Computed values

| crystal | space group | case | theory | remark | result | experiment |
|---|---|---|---|---|---|---|
| Rb3Ag3As2 | R-3m | - | WC | - | me* 0.29 m0 | - |
| TiRu4Ge3(1 0 0) surface | I4/mmm | 10.6 Å thin film | PBEsol | - | surface energy per unit area 1.79 J m⁻² | - |
| LaWBO6 | P21 | valence-band holes | HSE06 + SOC | - | thermopower at 900 K for a doping level of 1e+18 cm⁻³ 854 μV K⁻¹; thermopower at 900 K for a doping level of 1e+19 cm⁻³ 655 μV K⁻¹; thermopower at 900 K for a doping level of 1e+20 cm⁻³ 457 μV K⁻¹; thermopower at 900 K for a doping level of 1e+21 cm⁻³ 260 μV K⁻¹ | - |
| TiNi3 | I4/mmm | - | LDA | - | mean density of states in a window of roughly ±0.2 eV centred on EF 0.784 states/eV per atom; Fermi velocity averaged over the Fermi surface 2.192 10⁵ m/s | - |
| Si2SnGe | Cc | uniaxial [001] strain of -2% | r²SCAN | - | strain energy 3.967 meV/atom; longitudinal stress in uniaxial tension (+) or compression (−) -2.648 GPa | - |
| AgCu2MnS4 | I-42m | - | r²SCAN | - | formation energy per atom -0.41 eV atom⁻¹ | - |
| AuInGeS3 | Cmcm | - | r²SCAN | - | germanium 4s band centre (filled states only, valence band top at zero) -7.04 eV; 4p-projected electron count per Ge site in the occupied bands 1.9; 3p-projected electron count per S site in the occupied bands 4.6; sulfur 3p band centre (filled states only, valence band top at zero) -3.22 eV | - |
| Ti6Rh5Au | Immm | - | r²SCAN | - | 3d-projected electron count per Ti site in the occupied bands 2.8; occupied Ti 3d band centre relative to EF -2.22 eV; 4d-projected electron count per Rh site in the occupied bands 8.3; occupied Rh 4d band centre relative to EF -3.22 eV; 5d-projected electron count per Au site in the occupied bands 9.5; occupied Au 5d band centre relative to EF -5.80 eV | - |
| W0.75Mo0.25Se2/WTeSe heterobilayer | - | - | r2SCAN+rVV10 with HSE06 band edges | this method failed a lab check: barrier for holes | valence band offset ΔEv (positive if lower in W0.75Mo0.25Se2) -0.0470 eV | - |
| Mg5Si2O8F2 | P21/c | - | r²SCAN | - | shear modulus μ 78.0 GPa; elastic modulus (E) 194 GPa; Poisson's ratio ν 0.24; calculated density 3.21 g/cc; bulk modulus 124 GPa; universal anisotropic index 0.12 | density 3.136 g/cm³ (chondrodite, 298 K, X-ray diffraction) |
| Sc2IrO6 | P42/mnm | neutral point defect F(i), cell size N_atoms = 36 | HSE06 | doubtful: the run may have ended in a false, metastable or unconverged electronic or spin state | mean density of states in a window of roughly ±0.4 eV centred on EF 0.235 states/eV per atom | - |
| Y3MgAl | Cmcm | - | r²SCAN | - | Al NQCC (absolute value) 0.277 MHz; highest zero-field quadrupole resonance frequency of the Al nuclei 0.082 MHz | - |
| Ti4MoBi | C2/m | point defect Sb(Bi), 1 in every 6 substituted | vdW-DF3-opt2 | - | mean density of states in a window of roughly ±0.4 eV centred on EF 0.906 states/eV per atom | - |
| CaLu2O4 | Pnma | - | r²SCAN | - | calculated density 8.20 g/cc; energy above the convex hull of competing phases 32 meV/atom; cohesive energy 6.80 eV atom⁻¹ | density 8.09 g/cm³ (CaFe2O4 type, single crystal, X-ray diffraction) |
| Pt2CuAg | R3m | - | r²SCAN | - | Bader volume averaged over Pt sites 16.9 Å^3; Bader volume averaged over Cu sites 10.8 Å^3; Bader volume averaged over Ag sites 14.7 Å^3 | - |
| Cs(NH3)NH2 | Pnma | CB electrons | HSE06 + SOC | - | peak thermoelectric power factor per relaxation time at 300 K 2.7 ×10¹⁰ W/(m K² s); peak thermoelectric power factor per relaxation time at 600 K 7.5 ×10¹⁰ W/(m K² s); peak thermoelectric power factor per relaxation time at 900 K 14 ×10¹⁰ W/(m K² s) | - |
| ammonium tetrafluoroaluminate (NH4AlF4) | P42/mbc | - | r2SCAN+rVV10 and r2SCAN | - | dimensionless Fröhlich coupling strength for electrons 3.53; electron polaron stabilization energy 244 meV; electron polaron effective mass 1.2 m0; average LO phonon energy 66 meV | - |
| CaCu4As2 | R-3m | - | r²SCAN | - | theoretical Eg 0.00 eV | - |
| Cs2LaAgBr6 | Fm-3m | - | MACE-MPA-0 (machine-learned potential) | - | Hill-averaged shear modulus GH 6.55 GPa; E_Hill 17.65 GPa; C11 27.20 GPa; C12 15.12 GPa; C44 6.92 GPa; Poisson's ratio from the Hill-averaged bulk and shear moduli 0.346 | - |
| Ba2LaBiO6 | P21/c | - | r²SCAN | - | La NQCC (absolute value) 12.6 MHz; highest zero-field quadrupole resonance frequency of the La nuclei 2.51 MHz; EFG tensor eigenvalue Vzz for Bi 1.71 ×10²¹ V/m²; EFG asymmetry (Bi) 0.92; Bi NQCC (absolute value) 17.4 MHz; highest zero-field quadrupole resonance frequency of the Bi nuclei 2.69 MHz | - |
| Y3CoPd | P21/m | - | r²SCAN | - | magnetic moment per atom 0.00 μB/atom | - |
| La2B5 | C2/c | - | r²SCAN | - | shortest B–B bond length 1.58 angstrom; minimum La–B interatomic distance 2.76 angstrom | - |
| palmierite-type barium orthophosphate | - | - | r²SCAN | - | Ba-projected ⟨ωph⟩ 102 cm⁻¹; P-projected ⟨ωph⟩ 632 cm⁻¹; O-projected ⟨ωph⟩ 470 cm⁻¹ | - |
| Ta6WFe5 | Cmmm | - | r²SCAN | - | 5d-projected electron count per Ta site in the occupied bands 4.0; occupied Ta 5d band centre relative to EF -2.70 eV; 5d-projected electron count per W site in the occupied bands 5.2; occupied W 5d band centre relative to EF -2.44 eV; 3d-projected electron count per Fe site in the occupied bands 6.8; occupied Fe 3d band centre relative to EF -2.09 eV | - |